Calculated properties

[r²SCAN with HSE06 band edges] Li7TaO6 (R3), interstitial O, in the growth that favours it most: formation energy ΔE_f with the Fermi level at the center of the bandgap = 2.08 eV
[r²SCAN, without spin-orbit coupling, over all directions] O2P2S6Sr3 (#147): electron effective mass m* = 1.69 m_0
[r²SCAN, Reuss's bound at 300 K] beryllium orthosilicate (#122): bulk modulus (Reuss bound) at 300 K calculated with r²SCAN = 197.0 GPa [lab value: Be2SiO4 (phenakite, R-3): bulk modulus = 201 GPa (single crystal, isothermal, single-crystal XRD compression)]
[r2SCAN] AlCo2Zr2 (010) (#71), 7.8 Å thick film: mean nearest-neighbour (NN) spacing = 2.407 Å, separation of the film's two opposite outermost atomic planes = 6.993 Å, shortest interatomic distance = 2.143 Å
[HLE17] CdCl6CsIr (#149), fixed CsMgIrCl6 cell (remark: doubtful): direction-averaged hole mass m_h (harmonic mean) = 3.963 m_0
[r2SCAN] Sc6Si (C2/m): net spin moment = 0.00 μ_B/atom
[r2SCAN] amorphous aluminum silicon oxynitride (Al0.5Si0.5O1.453N0.198) (remark: a learned potential made the glass): E_form = -2.736 eV per atom
[r2SCAN] DyIn2Ni (#63): ⟨V_Bader⟩(Dy) = 18.0 Å^3, ⟨V_Bader⟩(Ni) = 17.6 Å^3, ⟨V_Bader⟩(In) = 23.1 Å^3
[r2SCAN] OPPuZn (#166): m_n* parallel to the (001) plane = 2.6 m_0, conduction-band effective mass along c = 0.64 m_0
[PBEsol with spin–orbit coupling] InPt5Si (#123): energy below which phonons contribute half of the electrical resistivity at 77 K = 9.9 meV
[HSE06] rhombohedral perovskite praseodymium orthoaluminate: ε_inf = 4.12, refractive index = 2.03, birefringence Δn = 0.019, sub-bandgap reflectance = 0.116, electronic polarizability = 6.54 Å³ per formula unit
[r2SCAN] CGe2Mo2Y (#123): unscreened plasma frequency = 3.71 eV, v_F,rms = 4.13 ×10⁵ m/s, ρ_0 × λ = 16.1 ×10⁻¹⁶ Ω m², lowest Drude plasma frequency = 3.41 eV, Drude plasma energy (maximum over directions) = 3.85 eV, best-axis ρλ = 15.4 ×10⁻¹⁶ Ω m²
[r²SCAN+U] manganese(II) selenite (#14): specific heat capacity at constant volume c_V (T = 298 K) = 0.534 J/(g K)
[r²SCAN+U shifted to the HSE06 gap] Mn(PO4)F (P21/c): n (E ∥ c, λ = 589 nm) = 2.17, refractive index along the b axis at 589 nm = 2.22, index of refraction for 589 nm light polarized perpendicular to the bc-plane = 2.30
[r2SCAN] AsC2InMo4 (#187): theoretical density = 8.812 g cm⁻³, mean nearest-neighbour (NN) spacing = 2.296 Å, lattice parameter a = 3.177 Å, lattice parameter c = 12.88 Å, mean bond length between the Mo site and its 3 nearest neighbours = 2.133 Å
[HSE06] Co4HfNbSi4 (#65), uniaxial strain ε = +1.6% along [100]: average volume per atom = 12.8 Å^3/atom
[r2SCAN] Au2SnY2 (#136): unscreened plasma frequency = 3.34 eV, v_F,rms = 5.46 ×10⁵ m/s, ρ_0 × λ = 26.3 ×10⁻¹⁶ Ω m², lowest Drude plasma frequency = 2.78 eV, Drude plasma energy (maximum over directions) = 4.24 eV, best-axis ρλ = 15.6 ×10⁻¹⁶ Ω m²
[r2SCAN] Sc2Cu4Ga3 (Cmce): optical reflectivity R at 450 nm = 44 %, optical reflectivity R at 550 nm = 53 %, optical reflectivity R at 633 nm = 63 %, optical reflectivity R at 650 nm = 64 %
[r²SCAN+rVV10] KScSeTe (#160), calculated at 600 K: κ_L along a = 2.1 W m⁻¹ K⁻¹, lattice thermal conductivity κ_l in the b direction = 2.1 W m⁻¹ K⁻¹, lattice thermal conductivity along [001] = 1.3 W m⁻¹ K⁻¹
[r²SCAN+D3(BJ)-ATM] HfO6SnZn2 (#146): electron effective mass m* = 0.32 m_0
[r2SCAN] Sc2Cu7 (R-3m): modulus of rigidity = 49.6 GPa, Young's modulus E = 132 GPa, Poisson's coefficient ν = 0.33, theoretical density = 7.05 g cm⁻³, bulk modulus = 128 GPa, universal anisotropic index = 0.11
[r2SCAN] CaPd15Bi4 (P4/mmm): ⟨V_Bader⟩(Ca) = 11.5 Å^3, ⟨V_Bader⟩(Pd) = 17.2 Å^3, ⟨V_Bader⟩(Bi) = 18.7 Å^3
[G0W0 with spin-orbit coupling] Ag2HgSiTe3Se (Cm): calculated energy band gap = 0.91 eV
[r²SCAN+rVV10 shifted to the HSE06 gap] ErS4SmTl2 (#10): long-wavelength limit of the optical refractive index n_∞ = 2.59, ε_inf = 6.69, refractive index n (λ = 589 nm) = 2.77, birefringence Δn at long wavelengths = 0.070, birefringence (λ = 589 nm) = 0.088, optical absorption edge at 1 μm⁻¹ (direct transitions only) = 3.15 eV